Calculated properties

IrCu3Al6 in P3m1 by DFT-PBEsol => conventional cell volume 148.5 Å³, number of atoms in the cell 10, volume per atom 14.85 Å³
RhK₃H₄F₁₀ in P1̄ by r2SCAN+rVV10 => conventional cell volume 490.0 Å³, number of formula units Z 2
BaSBr in Immm by DFT-r2SCAN => conventional cell volume 426.2 Å³, number of atoms in the cell 12
ZrSrAs₂ in P6₃/mmc by DFT-r2SCAN => conventional cell volume 200.0 Å³, number of formula units Z 2, volume per atom 25.00 Å³
InAl3N2P2 in P3m1 by PET-OMat-S (machine-learned potential) => conventional cell volume 130.7 Å³, number of atoms in the cell 8
Mo₂TiSi₂C₅ in P3m1 by PET-MAD-S 1.6 (machine-learned potential) => conventional cell volume (10 atoms) 117.8 Å³, volume per atom 11.78 Å³
ZnCd₂BeTe₄ in R3m by DFT-PBEsol => conventional cell volume (hexagonal axes) 706.9 Å³, number of atoms in the cell 24
Cd₃SeS₂ in Imm2 by PET-OMAD-S+D3(BJ) (machine-learned potential) => conventional cell volume (12 atoms) 300.6 Å³, volume per atom 25.05 Å³